DFT results

crystal, space group, functional, result
InGaAlAs3, P3m1, r²SCAN, unit cell volume 147.9 Å³; number of atoms in the cell 6
NbTi3O8, C222, PBE, unit cell volume (Z = 2) 290.2 Å³; volume per atom 12.09 Å³